DFT results

Q: What does r²SCAN give for lithium silver germanide (LiAg$_2$Ge) in Fm-3m, #225?
A: The B$_0$ is 76 GPa.